Calculated properties

According to r2SCAN+rVV10, Sc2CaTe4 (Cmcm) has a me* of 0.56 m_e.
At the BLYP level, TiSiO4 (Cmmm) shows a me* of 0.84 m_e.
According to r2SCAN+rVV10, UIBrF (R3m) has a me* of 1.30 m_e.
At the DFT (PBEsol) level, CsRbThSrS4 (P2/m) shows a me* of 0.65 m_e.
At the r2SCAN+D3(BJ)-ATM level, Cu2AlInO4 (R-3m) (on the lattice of Cu2InGaO4) shows a me* of 0.66 m_e.
At the DFT (r2SCAN) level, Al2ScYN4 (C2/m) (remark: doubtful) shows a me* of 0.36 m_e.
According to r2SCAN+rVV10, HfSc3Ag3Te8 (R-3m) has a me* of 0.65 m_e.
According to DFT (r2SCAN), Zn2Cd4MgTe7 (Imm2) (+1% uniaxial strain along [100]) has a me* of 0.11 m_e.
According to rMGGAC, SnBeLi2S4 (I-4) (remark: doubtful) has a me* of 0.61 m_e.
According to r2SCAN+U+rVV10, Mn3SBr7 (P3) has a me* of 2.60 m_e.
At the HSE06+D3 level, CCl3F3Si (C2/m) shows a me* of 1.32 m_e.
At the DFT (r2SCAN) level, Cs2H2Te (C2/c) shows a me* of 0.57 m_e.
According to DFT (PBEsol), Rb2SrSn2Te4 (C2/m) has a me* of 0.22 m_e.
According to r2SCAN+rVV10, RbLaMgSe3 (Cmcm) has a me* of 0.78 m_e.
At the DFT (r2SCAN) level, NaRb2AsO4 (P21/m) shows a me* of 0.44 m_e.
According to r2SCAN+D3(BJ)-ATM, AlTlPAs (R3m) has a me* of 0.04 m_e.
At the PBEsol+D3 level, Ag2AsOF5 (Imm2) shows a me* of 0.54 m_e.
According to SCAN, InGaAlN3 (I4mm) has a me* of 0.49 m_e.
According to DFT-LDA, AgBC4N4 (P-43m) has a me* of 2.95 m_e.
According to DFT (PBEsol), Na5H4F (R-3m) (+1% biaxial strain in the (0001) plane, other dimensions held) has a me* of 0.50 m_e.
At the r2SCAN+rVV10 level, InLuBa2Se5 (Cmc21) shows a me* of 0.27 m_e.
At the TASK level, BaSrMg2P2H2 (P3m1) (2 + 2 superlattice) shows a me* of 0.80 m_e.
At the DFT (r2SCAN) level, Li2PaRuO6 (R-3) shows a me* of 2.10 m_e.
At the hybrid DFT (HSE06) level, ZnCdMg2Te4 (I-42m) shows a me* of 0.15 m_e.